| formula | space group | method | result |
|---|---|---|---|
| FeKNbSe3 | P21/m, #11 | r2SCAN shifted to the HSE06 gap | refractive index nb at 589 nm 2.64; refractive index at 589 nm for light polarized at 12° to a 2.89; RI at 589 nm (13° from the c axis) 3.00 |
| K2GeS6O21 | P-3 | r2SCAN shifted to the HSE06 gap | refractive index for 589 nm light polarised normal to the c axis 1.57; refractive index at 589 nm for light polarized along c 1.58 |
| GaMgS4Y | Imma, #74 | r2SCAN shifted to the HSE06 gap | n (E ∥ a, λ = 589 nm) 2.54; refractive index nb at 589 nm 2.47; refractive index at 589 nm for light polarized along c 2.48 |
| Ca3InN3 | P63/m | r2SCAN shifted to the HSE06 gap | refractive index for 589 nm light polarised normal to the c axis 3.15; refractive index at 589 nm for light polarized along c 2.56 |